Computed values

[r2SCAN meta-GGA] CaAlGe2 [P-3m1]: ε″ (interband, 3 eV) = 25, ε″ (interband, 5 eV) = 11
[GAM] AcHO [R-3m]: bulk elastic modulus = 70 GPa
[r2SCAN shifted to the HSE06 gap + spin-orbit coupling] BiMg2O6V [Pnma]: refractive index along the a axis at 589 nm = 2.03, refractive index nb at 589 nm = 2.12, real part of the refractive index for E ∥ c at 589 nm = 2.10
[rVV10] Sn6TeSe3 [Amm2]: volume per atom = 31.0 Å^3/atom
[r2SCAN meta-GGA] K3Sm2HoO6 [C2/m]: nearest-neighbour bond length d(Ho–O) = 2.30 Å, nearest-neighbour bond length d(Sm–O) = 2.37 Å, nearest-neighbour bond length d(K–O) = 2.78 Å
[r2SCAN+rVV10] 1L-ZrSe3 supported on ZrN(100) (remark: the sheet didn't stay whole): unrelaxed interfacial cleavage energy = 2.500 J m⁻², interfacial spacing = 2.726 Å, WF of the contact = 2.192 eV, change in vacuum level upon adsorption of the 2D material = 2.927 eV
[r2SCAN meta-GGA] Ir3LaRh2 [P6/mmm] (remark: metallic, and in good metals electrons carry most of the heat): bulk/shear modulus ratio = 2.47, P-wave velocity VP = 4.84 km s⁻¹, transverse sound velocity = 2.48 km s⁻¹, average sound speed v_avg = 2.78 km s⁻¹, Debye temperature = 319 K, minimum lattice thermal conductivity = 0.81 W m⁻¹ K⁻¹
[r2SCAN+D3(BJ)] La4PPdS2 [P2/m] (remark: doubtful: it includes the strain energy of another functional's geometry): formation energy per atom = -1.87 eV per atom
[r2SCAN meta-GGA] gamma-Ca2SiO4 [Pnma]: highest longitudinal-optic (LO) polar mode frequency = 1014 cm^-1
[DFT-LDA] CdK2PbRb2SnZn [Cm], superlattice with a 1 + 1 repeat (remark: doubtful: it includes the strain energy of another functional's geometry): formation energy per atom = -0.15 eV per atom
[PBEsol+DMFT] CoFe3Mn2 [C2/m], under biaxial strain of +1.6% in the (001) plane: largest paramagnetic-state d-shell local moment at long times = 1.070 μ_B, instantaneous d-shell moment (maximum over sites) = 2.331 μ_B, m*/m_band = 2.144
[r2SCAN meta-GGA] Ag2Au3In2 [C2/m]: unscreened Drude plasma energy = 7.68 eV, smallest eigenvalue of the unscreened plasma frequency tensor = 7.36 eV, −ε1/ε2 at 633 nm = 1.5, percentage of solar radiation absorbed by an opaque slab = 19 %, daylight transmittance of a 10 nm film = 27 %, hyperbolic spectral bandwidth Δ(ħω) = 0.00 eV